First-principles data

When MoPt2-type VNi₂ is calculated with DFT (PBE), the unit-cell volume is 68.78 Å³ and the number of formula units Z is 2.